Computed values

Calculations on hole transport in famatinite (Cu3SbS4) with HSE06 + SOC yield a S (600 K, doping 1e+18 cm⁻³) of 156 uV/K, a S (600 K, doping 1e+19 cm⁻³) of 440 uV/K and a S (600 K, doping 1e+20 cm⁻³) of 268 uV/K.
With r2SCAN + SOC, we obtain for electrons in Zr3AlC2 MAX phase [P63/mmc] (remark: The undoped crystal's own electrons and holes change the coefficient by 10 μV/K or more up to 10²¹ per cm³ at 300 K, up to 10²¹ at 600 K and up to 10²¹ at 900 K, and the second set's often at heavier doping and lower temperature too. Those values, of which some even have their sign reversed, hang on the overlap, and on giving electrons and holes the same relaxation time. r2SCAN can close a real gap. HSE06 gives these bands no gap) a S (600 K, doping 1e+18 cm⁻³) of 13 uV/K, a S (600 K, doping 1e+19 cm⁻³) of 12 uV/K, a S (600 K, doping 1e+20 cm⁻³) of 12 uV/K and a S (600 K, doping 1e+21 cm⁻³) of 9 uV/K.
Calculations on hole transport in YAP (AlYO3) with HSE06 + SOC yield a S (600 K, doping 1e+18 cm⁻³) of 781 uV/K, a S (600 K, doping 1e+19 cm⁻³) of 583 uV/K, a S (600 K, doping 1e+20 cm⁻³) of 388 uV/K and a S (600 K, doping 1e+21 cm⁻³) of 207 uV/K.
Calculations on conduction-band electrons in monoclinic ZrAs2O7 [C2/c, monoclinic] with HSE06 + SOC yield a S (600 K, doping 1e+18 cm⁻³) of -663 uV/K, a S (600 K, doping 1e+19 cm⁻³) of -465 uV/K, a S (600 K, doping 1e+20 cm⁻³) of -272 uV/K and a S (600 K, doping 1e+21 cm⁻³) of -100 uV/K.